MnRb$_{2}$HCl$_{6}$ [I4/mmm] by r2SCAN+U+rVV10 shifted to the HSE06 gap => refractive index at 589 nm (across c) 2.02, refractive index at 589 nm (along c) 1.84